[HSE] Al5IrNi2Co2 in C2/m, no. 12: unit cell volume (Z = 2) = 238.3 Å³
[HSE] In2NbZr3C2 in P3m1, no. 156: unit cell volume = 140.0 Å³, number of formula units Z = 1